* Sr12Bi4PN3 in Im-3m: r2SCAN+rVV10 convex hull distance ΔE_hull 39 meV/atom, atomisation energy per atom 3.67 eV atom⁻¹, theoretical density 5.38 g/cc, formation energy per atom including spin-orbit coupling -1.083 eV atom⁻¹
* Sr2BN2Cl in Pnma, neutral boron vacancy, B-rich: DFT (r2SCAN) formation energy before relaxation 8.13 eV, ΔM_net 1 μB